Calculated properties

Compound  Symmetry  System  Functional  Remark  Result
Mn$_{2}$O(BO$_{3}$)  #14  -  r2SCAN+U and HSE06  -  optical dielectric constant 4.07; phonon contribution to the static permittivity 6.74; real part of the refractive index 2.02; n$_{max}$ − n$_{min}$ 0.190; sub-bandgap reflectance 0.114; electronic polarizability volume 8.71 Å³ per formula unit
Mn$_{2}$Pd$_{7}$Au$_{3}$  #69  -  DFT-r2SCAN  -  N_3d(E$_{F}$) of Mn in states/(eV·Mn atom) 0.15; N_4d(E$_{F}$) of Pd in states/(eV·Pd atom) 0.59; N_5d(E$_{F}$) of Au in states/(eV·Au atom) 0.13
ScZrV$_{2}$Sb$_{2}$  #107  -  DFT-r2SCAN  -  average Bader charge of Sc 1.45 e; average Bader charge of Zr 1.23 e; average Bader charge of V 0.45 e; average Bader charge of Sb -1.79 e
Sc$_{4}$O$_{4}$I$_{3}$Br  #8  -  r2SCAN+D3(BJ)-ATM  -  heat of formation -3.01 eV per atom
MgZrZn  #129  +3.6% biaxial strain in the (001) plane, other dimensions held  DFT-HSE06  -  wavenumber of the lowest-lying optical phonon at the Brillouin zone centre (negative if imaginary) 79.72 cm⁻¹
NiLuZn  P-62m  -  DFT-r2SCAN  without LO-TO splitting  highest Γ-point phonon frequency 224 cm⁻¹
NiCrTiS$_{4}$  #74  -  r2SCANh  -  ρ 3.92 g/cm^3; decomposition energy (negative if stable) 2 meV/atom
tetragonal BaTiO$_{3}$ (210)/VS$_{4}$ (11-1)  -  -  r2SCAN+rVV10  -  separation work 0.541 J/m²; d$_{min}$ (film–substrate) 1.71 angstrom